Calculated properties

Compound  Space group  Theory  Hole effective mass mh* at 21° to the [011] axis [m_e]
CrTiO4(SO4)  P1, No. 1  r2SCAN meta-GGA  36